Q: What does r2SCAN with HSE06 band edges give for Mg on Al's site in ScAlTeO6 (P-31c) (remark: further charges may be stable)?
A: The unpaired electrons (charge 0) is 1 and the unpaired electrons (charge -1) is 0.00.

Q: What does r²SCAN give for Mn2Pt9In (#123)?
A: The sizes of spin moments (with spin-orbit coupling, Mn) is 4.05 μB and the net spin moment (with spin-orbit coupling) is 9.00 μB per formula unit.

Task: estimate the optPBE-vdW result for Gd3GaC (#221) (remark: without LO-TO splitting).
Answer: highest zone-center phonon frequency 268 cm-1

Task: estimate the r²SCAN result for V5CoPt4 (#123).
Answer: states at Fermi level with spin-orbit coupling 0.69 per eV per atom and cohesive energy with spin-orbit coupling 5.35 eV/atom

Task: estimate the derived from AMSET without the carriers' screening of phonons (r2SCAN's bands fitted to HSE06's, with spin-orbit coupling), and from the phonons' Boltzmann equation (r2SCAN) result for LiZr2N3 (#63).
Answer: peak figure of merit with holes at 600 K for the lattice scaled from 300 K 0.096

Q: What does r2SCAN+rVV10 give for the Rh(001)/NaCl(001) interface?
A: The spacing is 2.59 Å.

Q: What does HSE06+BSE give for AlN (#225) (+1% (001) biaxial strain, out-of-plane dimension fixed)?
A: The refractive index at 589 nm with excitons is 2.406.
In the lab, unstrained AlN (wurtzite, P63mc) shows a refractive index of 2.15 (300 K, infrared).

Q: What does r²SCAN give for Ag7Zn (Fm-3m)?
A: The interband ε2 (0.5 eV) is 81, the interband ε2 (0.75 eV) is 29, the interband ε2 (1 eV) is 11, the interband ε2 (1.25 eV) is 5.7, the interband ε2 (1.5 eV) is 3.5 and the interband ε2 (2 eV) is 1.9.

Q: What does r2SCAN+rVV10 give for BaCaPtAl (#160)?
A: The shear modulus is 5.3 GPa, the Young's modulus is 14.8 GPa, the Poisson ratio is 0.40, the density is 5.07 g/cm³, the hydrostatic bulk modulus is 23.9 GPa and the universal anisotropy index is 7.9.

Q: What does r²SCAN give for Hf2AuSb3 (#115) (remark: metallic, and in good metals electrons carry most of the heat)?
A: The bulk over shear modulus is 2.41, the longitudinal sound speed is 3.84 km/s, the transverse sound speed is 1.99 km/s, the mean sound speed is 2.22 km/s, the Debye temperature is 234 K and the minimum lattice thermal conductivity is 0.54 W/(m K).

Task: estimate the r2SCAN+rVV10 result for the tetragonal CoSn2(101)/rhombohedral InF3(10-14) interface (remark: this method failed a lab check: work of separation).
Answer: work of separation 0.960 J/m²

Task: estimate the r2SCAN+rVV10 result for Cu3PdCl8 (#12).
Answer: energy above hull 15 meV/atom, cohesive energy 3.04 eV/atom and density 3.66 g/cm³

Q: What does r2SCAN+rVV10 give for CaLaAuTe3 (#63)?
A: The electron mass (along a) is 0.40 m_e, the electron mass (along b) is 0.68 m_e and the electron mass (along c) is 0.99 m_e.

Task: estimate the r²SCAN result for SrZn2AsN (#63).
Answer: mean Bader charge (Sr) 1.48 e, mean Bader charge (Zn) 0.69 e, mean Bader charge (As) -1.16 e and mean Bader charge (N) -1.71 e

Task: estimate the r²SCAN result for Heusler Ru2TiSn (#225).
Answer: energy above hull 0.0 meV/atom, cohesive energy 5.78 eV/atom, density 10.02 g/cm³ and formation energy with spin-orbit coupling -0.644 eV/atom

Task: estimate the r²SCAN result for OsSbS (#14).
Answer: highest phonon frequency 430 cm-1, mean phonon frequency 224 cm-1, Debye temperature of the mean phonon frequency 429 K, widest phonon gap 64 cm-1, zero point energy 41.6 meV/atom and isochoric specific heat at 298 K 0.195 J/(g K)

Task: estimate the r²SCAN result for LaRh3Pd2 (#191).
Answer: volume 17.7 Å³/atom

Task: estimate the r²SCAN result for Mg2B (#160).
Answer: bulk modulus 68 GPa

Task: estimate the r²SCAN result for Zr2NiAsP (#194).
Answer: shear modulus 86.3 GPa, Young's modulus 219 GPa, Poisson ratio 0.27, density 6.89 g/cm³, hydrostatic bulk modulus 157 GPa and universal anisotropy index 0.28

Q: What does r²SCAN give for Pu3Al (Pm-3m)?
A: The bulk modulus is 60 GPa.

Q: What does r2SCAN + spin-orbit coupling give for Cu2In2TeS3 (C2) (remark: The undoped crystal's own electrons and holes change the coefficient by 10 μV/K or more up to 10¹⁹ per cm³ at 600 K and up to 10²⁰ at 900 K, and the second set's often at heavier doping and lower temperature too. Those values, of which some even have their sign reversed, hang on the gap, and on giving electrons and holes the same relaxation time. r2SCAN usually makes a gap too narrow. HSE06 gives these bands a gap of 1.01 eV)?
A: The undoped Seebeck coefficient (third, 300 K) is -447 μV/K, the undoped Seebeck coefficient (third, 600 K) is -200 μV/K and the undoped Seebeck coefficient (third, 900 K) is -129 μV/K.

Q: What does r²SCAN give for the La4RuAu3 (100) surface (#6) (La termination above Ru)?
A: The work function is 2.90 eV.

Task: estimate the r2SCAN+U result for ZnNiPdF6 (#163).
Answer: effective density of valence states at 300 K 1.3e+20 per cm³, distance to the next valence band of its spin 0.00 eV and distance to the valence top of the other spin 0.29 eV

Q: What does r²SCAN give for CdAuO2 (#2)?
A: The formation energy is -0.71 eV/atom.